{"compound": "ordered WSe₁.₅S₀.₅", "space_group": "P-6m2, No. 187", "method": "r2SCAN + spin-orbit coupling", "valence-band spin splitting [meV]": 0.00, "conduction band spin-splitting energy [meV]": 17}
{"compound": "LaY₃Al₄O₁₂", "space_group": "R32, No. 155", "method": "r2SCAN + spin-orbit coupling", "valence-band spin splitting [meV]": 0.00, "conduction band spin-splitting energy [meV]": 26}
{"compound": "CsLiIn2Cl8", "space_group": "R-3", "method": "r2SCAN + spin-orbit coupling", "valence-band spin splitting [meV]": 0.00, "valence-band spin-splitting constant [eV Å]": 0.00, "conduction band spin-splitting energy [meV]": 0.00, "spin-splitting coefficient α_CB [eV Å]": 0.00}
{"compound": "Na₃TiF₇", "space_group": "Cm, No. 8", "method": "r2SCAN + spin-orbit coupling", "valence-band spin splitting [meV]": 0.00, "conduction band spin-splitting energy [meV]": 3}
{"compound": "BiGaWO₆", "space_group": "P-31c, No. 163", "method": "r2SCAN + spin-orbit coupling", "valence-band spin splitting [meV]": 0.00, "valence-band spin-splitting constant [eV Å]": 0.00, "conduction band spin-splitting energy [meV]": 0.00, "spin-splitting coefficient α_CB [eV Å]": 0.00}
{"compound": "Cs2PbCdF6", "space_group": "Fm-3m", "method": "r2SCAN + spin-orbit coupling", "valence-band spin splitting [meV]": 0.00, "valence-band spin-splitting constant [eV Å]": 0.00, "conduction band spin-splitting energy [meV]": 0.00, "spin-splitting coefficient α_CB [eV Å]": 0.00}
{"compound": "Li₂Sr₂Al(PO₄)₃", "space_group": "P2₁/c, No. 14", "method": "r2SCAN + spin-orbit coupling", "valence-band spin splitting [meV]": 0.00, "valence-band spin-splitting constant [eV Å]": 0.00, "conduction band spin-splitting energy [meV]": 0.00, "spin-splitting coefficient α_CB [eV Å]": 0.00}
{"compound": "NaB(OH)₄", "space_group": "P2₁2₁2₁, No. 19", "method": "r2SCAN + spin-orbit coupling", "valence-band spin splitting [meV]": 1, "conduction band spin-splitting energy [meV]": 0.00}